{"compound": "Pd6AuBi", "space_group": "Fm-3m", "method": "r2SCAN meta-GGA", "average QTAIM atomic volume of Pd [Å3]": 15.8, "average QTAIM atomic volume of Au [Å3]": 17.9, "average QTAIM atomic volume of Bi [Å3]": 17.8}
{"compound": "Sc4MgRh5", "space_group": "P4/mmm", "method": "r2SCAN meta-GGA", "average QTAIM atomic volume of Sc [Å3]": 10.0, "average QTAIM atomic volume of Mg [Å3]": 5.4, "average QTAIM atomic volume of Rh [Å3]": 23.3}
{"compound": "Ba2YZrO6", "space_group": "Fm-3m", "method": "r2SCAN meta-GGA", "average QTAIM atomic volume of Ba [Å3]": 24.2, "average QTAIM atomic volume of Y [Å3]": 11.8, "average QTAIM atomic volume of Zr [Å3]": 9.8, "average QTAIM atomic volume of O [Å3]": 15.1}
{"compound": "Ba3Ga2Sb4", "space_group": "C2/m", "method": "r²SCAN+rVV10", "average QTAIM atomic volume of Ba [Å3]": 29.9, "average QTAIM atomic volume of Ga [Å3]": 21.9, "average QTAIM atomic volume of Sb [Å3]": 43.9}
{"compound": "C12H12BiCl3N2", "space_group": "P-1", "method": "r²SCAN+rVV10", "average QTAIM atomic volume of N [Å3]": 15.1, "average QTAIM atomic volume of H [Å3]": 6.3, "average QTAIM atomic volume of C [Å3]": 10.6, "average QTAIM atomic volume of Bi [Å3]": 20.5, "average QTAIM atomic volume of Cl [Å3]": 34.2}
{"compound": "Hf5Ru4Pd", "space_group": "P4/mmm", "method": "r2SCAN meta-GGA", "average QTAIM atomic volume of Hf [Å3]": 13.1, "average QTAIM atomic volume of Ru [Å3]": 21.0, "average QTAIM atomic volume of Pd [Å3]": 21.6}
{"compound": "Rb2Li2P2Se6", "space_group": "C2/m", "method": "r²SCAN+rVV10", "average QTAIM atomic volume of Rb [Å3]": 29.7, "average QTAIM atomic volume of Li [Å3]": 4.1, "average QTAIM atomic volume of P [Å3]": 14.7, "average QTAIM atomic volume of Se [Å3]": 39.7}
{"compound": "Li4CdSn2S7", "space_group": "Cc", "method": "r2SCAN meta-GGA", "average QTAIM atomic volume of Li [Å3]": 3.7, "average QTAIM atomic volume of Cd [Å3]": 20.4, "average QTAIM atomic volume of Sn [Å3]": 18.4, "average QTAIM atomic volume of S [Å3]": 34.9}
{"compound": "xifengite (Fe5Si3)", "method": "r2SCAN meta-GGA", "average QTAIM atomic volume of Fe [Å3]": 11.0, "average QTAIM atomic volume of Si [Å3]": 12.0}
{"compound": "C16H20FNO2", "space_group": "P1", "method": "r²SCAN+rVV10", "average QTAIM atomic volume of C [Å3]": 9.2, "average QTAIM atomic volume of H [Å3]": 6.5, "average QTAIM atomic volume of O [Å3]": 15.5, "average QTAIM atomic volume of N [Å3]": 11.1, "average QTAIM atomic volume of F [Å3]": 15.2}
{"compound": "Na2AsS3", "space_group": "C2/m", "method": "r2SCAN meta-GGA", "average QTAIM atomic volume of Na [Å3]": 9.7, "average QTAIM atomic volume of As [Å3]": 15.4, "average QTAIM atomic volume of S [Å3]": 35.8}
{"compound": "Ba2Rh2Sn2N", "space_group": "C2/m", "method": "r2SCAN meta-GGA", "average QTAIM atomic volume of Ba [Å3]": 28.1, "average QTAIM atomic volume of Rh [Å3]": 24.5, "average QTAIM atomic volume of Sn [Å3]": 30.3, "average QTAIM atomic volume of N [Å3]": 13.7}
{"compound": "Tm6Cu16Al7", "space_group": "Fm-3m", "method": "r2SCAN meta-GGA", "average QTAIM atomic volume of Tm [Å3]": 16.7, "average QTAIM atomic volume of Cu [Å3]": 17.2, "average QTAIM atomic volume of Al [Å3]": 10.0}
{"compound": "Ba2CaUS6", "space_group": "P21/c", "method": "r²SCAN+rVV10", "average QTAIM atomic volume of Ba [Å3]": 27.3, "average QTAIM atomic volume of Ca [Å3]": 12.9, "average QTAIM atomic volume of U [Å3]": 17.0, "average QTAIM atomic volume of S [Å3]": 31.2}
{"compound": "Hf5Rh2In4", "space_group": "Pbam", "method": "r2SCAN meta-GGA", "average QTAIM atomic volume of Hf [Å3]": 16.2, "average QTAIM atomic volume of Rh [Å3]": 22.4, "average QTAIM atomic volume of In [Å3]": 23.7}
{"compound": "CuTa2(P2O7)3", "space_group": "P21/c", "method": "r²SCAN+U", "average QTAIM atomic volume of Cu [Å3]": 8.8, "average QTAIM atomic volume of Ta [Å3]": 8.9, "average QTAIM atomic volume of P [Å3]": 2.8, "average QTAIM atomic volume of O [Å3]": 16.2}